We ran r²SCAN shifted to the HSE06 gap on La5GdN6 (space group P1, No. 1) and found that its refractive index in the long-wavelength limit is 2.85, its high-frequency relative permittivity is 8.10, its refractive index at 589 nm is 3.43, its Δn (long-wavelength limit) is 0.260, its birefringence Δn at 589 nm is 0.325 and its lowest photon energy with direct absorption coefficient α_dir ≥ 1 μm⁻¹ is 1.66 eV. When AgCrF6 (space group P-1, No. 2) is calculated with r²SCAN+U+rVV10 shifted to the HSE06 gap, the refractive index in the long-wavelength limit is 1.96, the high-frequency relative permittivity is 3.85, the refractive index at 589 nm is 2.19, the Δn (long-wavelength limit) is 0.204, the birefringence Δn at 589 nm is 0.275 and the lowest photon energy with direct absorption coefficient α_dir ≥ 1 μm⁻¹ is 2.57 eV. We ran r²SCAN+rVV10 shifted to the HSE06 gap on Cs2Np2VSe6 (space group C2/m) and found that its refractive index in the long-wavelength limit is 2.48, its high-frequency relative permittivity is 6.17, its refractive index at 589 nm is 2.78, its Δn (long-wavelength limit) is 0.429, its birefringence Δn at 589 nm is 0.936 and its lowest photon energy with direct absorption coefficient α_dir ≥ 1 μm⁻¹ is 1.47 eV. When HfZrO4 (space group P2_1/c, No. 14) is calculated with r²SCAN shifted to the HSE06 gap, the refractive index in the long-wavelength limit is 2.04, the high-frequency relative permittivity is 4.17, the refractive index at 589 nm is 2.08, the Δn (long-wavelength limit) is 0.111, the birefringence Δn at 589 nm is 0.116 and the Abbe no. is 39. When BaCa2Si3O9 (space group P-1, No. 2) is calculated with r²SCAN shifted to the HSE06 gap, the refractive index in the long-wavelength limit is 1.68, the high-frequency relative permittivity is 2.81, the refractive index at 589 nm is 1.69, the Δn (long-wavelength limit) is 0.010, the birefringence Δn at 589 nm is 0.011 and the Abbe no. is 67. Measurements on it find a refractive index of 1.684 (walstromite, at 589 nm, middle principal value). When Bi4B6O15 (space group C2/c, No. 15) is calculated with r²SCAN shifted to the HSE06 gap, the refractive index in the long-wavelength limit is 2.12, the high-frequency relative permittivity is 4.48, the refractive index at 589 nm is 2.17, the Δn (long-wavelength limit) is 0.015, the birefringence Δn at 589 nm is 0.018 and the Abbe no. is 30. When CaTiN2 (space group Pmmn, No. 59) is calculated with r²SCAN shifted to the HSE06 gap, the refractive index in the long-wavelength limit is 2.63, the high-frequency relative permittivity is 6.90, the refractive index at 589 nm is 2.91, the Δn (long-wavelength limit) is 0.116, the birefringence Δn at 589 nm is 0.131 and the lowest photon energy with direct absorption coefficient α_dir ≥ 1 μm⁻¹ is 1.88 eV. When LiPbI3 (space group P2_1/m, No. 11) is calculated with r²SCAN shifted to the HSE06 gap+SOC, the refractive index in the long-wavelength limit is 2.30, the high-frequency relative permittivity is 5.30, the refractive index at 589 nm is 2.54, the Δn (long-wavelength limit) is 0.104, the birefringence Δn at 589 nm is 0.191 and the lowest photon energy with direct absorption coefficient α_dir ≥ 1 μm⁻¹ is 2.57 eV. We ran r²SCAN shifted to the HSE06 gap on Rb3LiOsO4 (space group C2/c, No. 15) and found that its refractive index in the long-wavelength limit is 1.88, its high-frequency relative permittivity is 3.55, its refractive index at 589 nm is 1.96, its Δn (long-wavelength limit) is 0.100, its birefringence Δn at 589 nm is 0.099 and its lowest photon energy with direct absorption coefficient α_dir ≥ 1 μm⁻¹ is 2.21 eV. We ran r²SCAN+U shifted to the HSE06 gap on La3CeO4Cl4 (space group Pmm2, No. 25) and found that its refractive index in the long-wavelength limit is 1.92, its high-frequency relative permittivity is 3.68, its refractive index at 589 nm is 1.94, its Δn (long-wavelength limit) is 0.029, its birefringence Δn at 589 nm is 0.030 and its Abbe no. is 51. When Ba2WN3 (space group P-1, No. 2) is calculated with r²SCAN shifted to the HSE06 gap, the refractive index in the long-wavelength limit is 2.58, the high-frequency relative permittivity is 6.66, the refractive index at 589 nm is 2.76, the Δn (long-wavelength limit) is 0.222, the birefringence Δn at 589 nm is 0.457 and the lowest photon energy with direct absorption coefficient α_dir ≥ 1 μm⁻¹ is 1.42 eV. We ran r²SCAN shifted to the HSE06 gap on KN5 (space group Pnma, No. 62) and found that its refractive index in the long-wavelength limit is 1.58, its high-frequency relative permittivity is 2.51, its refractive index at 589 nm is 1.60, its Δn (long-wavelength limit) is 0.178, its birefringence Δn at 589 nm is 0.186 and its Abbe no. is 54. We ran r²SCAN+rVV10 shifted to the HSE06 gap on In2GeTe6 (space group C2/c, No. 15) and found that its refractive index in the long-wavelength limit is 3.26, its high-frequency relative permittivity is 10.7, its refractive index at 589 nm is 4.01, its Δn (long-wavelength limit) is 0.623, its birefringence Δn at 589 nm is 1.083 and its lowest photon energy with direct absorption coefficient α_dir ≥ 1 μm⁻¹ is 1.42 eV. When SbOF (space group P2_1/m, No. 11) is calculated with r²SCAN+rVV10 shifted to the HSE06 gap, the refractive index in the long-wavelength limit is 1.93, the high-frequency relative permittivity is 3.74, the refractive index at 589 nm is 1.99, the Δn (long-wavelength limit) is 0.233, the birefringence Δn at 589 nm is 0.261 and the Abbe no. is 24. We ran r²SCAN+U+rVV10 shifted to the HSE06 gap on CrF5 (space group C2/c, No. 15) and found that its refractive index in the long-wavelength limit is 1.90, its high-frequency relative permittivity is 3.62, its refractive index at 589 nm is 2.01, its Δn (long-wavelength limit) is 0.274, its birefringence Δn at 589 nm is 0.326 and its lowest photon energy with direct absorption coefficient α_dir ≥ 1 μm⁻¹ is 2.50 eV. We ran r²SCAN+U shifted to the HSE06 gap on Ba2VSi2O8 (space group P4bm) and found that its refractive index in the long-wavelength limit is 1.74, its high-frequency relative permittivity is 3.01, its refractive index at 589 nm is 1.76, its Δn (long-wavelength limit) is 0.071, its birefringence Δn at 589 nm is 0.075 and its Abbe no. is 55. When NaTl3Cu4Te2O12 (space group C2/m, No. 12) is calculated with r²SCAN shifted to the HSE06 gap, the refractive index in the long-wavelength limit is 2.11, the high-frequency relative permittivity is 4.44, the refractive index at 589 nm is 2.19, the Δn (long-wavelength limit) is 0.191, the birefringence Δn at 589 nm is 0.237 and the Abbe no. is 17. When KNbOBr4 (space group C2, No. 5) is calculated with r²SCAN+rVV10 shifted to the HSE06 gap, the refractive index in the long-wavelength limit is 2.11, the high-frequency relative permittivity is 4.46, the refractive index at 589 nm is 2.28, the Δn (long-wavelength limit) is 0.230, the birefringence Δn at 589 nm is 0.375 and the Abbe no. is 6.5. We ran r²SCAN+rVV10 shifted to the HSE06 gap on ZrI2 (space group P-1, No. 2) and found that its refractive index in the long-wavelength limit is 2.89, its high-frequency relative permittivity is 8.36, its refractive index at 589 nm is 2.95, its Δn (long-wavelength limit) is 0.236, its birefringence Δn at 589 nm is 0.724 and its lowest photon energy with direct absorption coefficient α_dir ≥ 1 μm⁻¹ is 1.09 eV. When CsCeSe2 (space group P6_3/mmc, No. 194) is calculated with r²SCAN+rVV10 shifted to the HSE06 gap, the refractive index in the long-wavelength limit is 2.10, the high-frequency relative permittivity is 4.41, the refractive index at 589 nm is 2.18, the Δn (long-wavelength limit) is 0.071 and the birefringence Δn at 589 nm is 0.088. We ran r²SCAN+rVV10 shifted to the HSE06 gap on AuInSnSe3 (space group Cmcm, No. 63) and found that its refractive index in the long-wavelength limit is 3.66, its high-frequency relative permittivity is 13.4, its refractive index at 589 nm is 4.73, its Δn (long-wavelength limit) is 0.250, its birefringence Δn at 589 nm is 0.568 and its lowest photon energy with direct absorption coefficient α_dir ≥ 1 μm⁻¹ is 0.80 eV. We ran r²SCAN shifted to the HSE06 gap on zinc-blende ZnO and found that its refractive index in the long-wavelength limit is 1.96, its high-frequency relative permittivity is 3.85, its refractive index at 589 nm is 2.10, its lowest photon energy with direct absorption coefficient α_dir ≥ 1 μm⁻¹ is 2.41 eV, its theoretical absorption onset relative to the band gap is 0.00 eV and its lowest photon energy with direct absorption coefficient α_dir ≥ 10 μm⁻¹ is 3.03 eV. When ZnO (P63mc) is measured, the refractive index is 1.99 (powder, at 589 nm, average index) and the electronic permittivity is 3.7 (optical frequencies). When CsCeBr4 (space group Cmcm, No. 63) is calculated with r²SCAN+U shifted to the HSE06 gap, the refractive index in the long-wavelength limit is 1.62, the high-frequency relative permittivity is 2.61, the refractive index at 589 nm is 1.64, the Δn (long-wavelength limit) is 0.019, the birefringence Δn at 589 nm is 0.020 and the Abbe no. is 45. We ran r²SCAN+U shifted to the HSE06 gap on VO2 (space group C2/m, No. 12) and found that its refractive index in the long-wavelength limit is 2.44, its high-frequency relative permittivity is 5.93, its refractive index at 589 nm is 2.66, its Δn (long-wavelength limit) is 0.069, its birefringence Δn at 589 nm is 0.319 and its lowest photon energy with direct absorption coefficient α_dir ≥ 1 μm⁻¹ is 1.91 eV. Measurements on VO2 (P21/c) find a refractive index of 2.76 (at 3400 nm) and an electronic permittivity of 9.7.